Calculated properties

MgZnSi2O6 [Pbcn] by r2SCAN meta-GGA → magnetic moment 0.00 μB per atom